DFT results

When YbMoO4Cl [No. 2] is calculated with r2SCAN, the net spin moment is 0.14 μB/atom.
We ran r2SCAN on EuNpO4(OH)·H2O [No. 2] and found that its net spin moment is 0.55 μB/atom.
We ran rVV10+SOC on Co2NiGa [No. 123] and found that its net spin moment is 0.72 μB/atom.
We ran r2SCAN on Ti4TaFe5 [No. 123] and found that its net spin moment is 0.00 μB/atom.
We ran r²SCAN+rVV10 on La5Au2Bi3Sb2 [P-3m1] and found that its net spin moment is 0.00 μB/atom.
We ran r²SCAN+D3(BJ) on TiVPtTe6 [No. 8] and found that its net spin moment is 0.21 μB/atom.
When SbTeSe3 [No. 11] is calculated with vdW-DF-cx, the net spin moment is 0.00 μB/atom.
We ran r²SCAN+rVV10 on Gd4SnSe3 [No. 139] and found that its net spin moment is 0.00 μB/atom.